Computed values

Within HISS, FeNb2TeS5 [Cm] (remark: another spin order may be lower) is found to have a net moment of 1.60 μB/formula unit.
Within HSE06, SrBaNBr [R3m] is found to have a net moment of 0.00 μB/formula unit.
Within r²SCAN, Na₂KBO₃ [Pmmn] is found to have a net moment of 0.00 μB/formula unit.
Within r²SCAN, LiAlSi3O8 [P-4] is found to have a net moment of 0.00 μB/formula unit.
VLiK₂O₄ [C2/m] was studied in r²SCAN, where its net moment equals 0.00 μB/formula unit.
VBSeS₃ [P1̄] was studied in r2SCAN+rVV10, where its net moment equals 0.00 μB/formula unit.
Within r²SCAN, Mg₂LiSi [F4̄3m] is found to have a net moment of 0.00 μB/formula unit.
Li2Ca4Si2O [I4/mmm] was studied in r²SCAN, where its net moment equals 0.00 μB/formula unit.
PtPd₃Co₂ [C2/m] was studied in r²SCAN, where its net moment equals 5.53 μB/formula unit.
Cs₄Sb₂O₅ [Cm] was studied in r2SCAN+rVV10, where its net moment equals 0.00 μB/formula unit.
Bi2MgTe4 [R-3m] was studied in r2SCAN+rVV10, where its net moment equals 0.00 μB/formula unit.
Within r²SCAN, NiCu [Pmmn] is found to have a net moment of 0.00 μB/formula unit.
hafnium germanate [I4₁/a] was studied in r²SCAN, where its net moment equals 0.00 μB/formula unit.
Within r2SCAN+rVV10, PbHf₂ [P4/nmm] is found to have a net moment of 0.35 μB/formula unit.
HgCsBr₃ [Pm3̄m] was studied in r2SCAN+rVV10, where its net moment equals 0.00 μB/formula unit.
Al₂VTi₃ [P3̄m1] was studied in r²SCAN, where its net moment equals 0.00 μB/formula unit.
Within PBE, AlLi₈ [P3̄m1] is found to have a net moment of 0.00 μB/formula unit.
Bi4CrWO12 [C2] was studied in r2SCAN+U, where its net moment equals 0.00 μB/formula unit.
Within r2SCAN+SOC, FeIr3 [Fmmm] (remark: another spin order may be lower) is found to have a net moment of 3.45 μB/formula unit.
Mn₂LiGe [Cmcm] was studied in r²SCAN, where its net moment equals 0.00 μB/formula unit.
CrPt5 [P4/mmm] was studied in r²SCAN (remark: doubtful: the cells may differ in a second way, such as a distortion that only some of them made, so their differences needn't come from the stated change; another spin order may be lower), where its net moment equals 2.36 μB/formula unit.
Within PBEsol, CuPt₃Fe₂ [P4/mmm] is found to have a net moment of 6.58 μB/formula unit.
Within PBEsol+SOC, BaMnSnSb [Cmcm] (remark: doubtful: the result may owe much to the strain of another method's geometry; another spin order may be lower) is found to have a net moment of 3.82 μB/formula unit.
calcium fluoroberyllate [I4₁/a] was studied in PBE, where its net moment equals 0.00 μB/formula unit.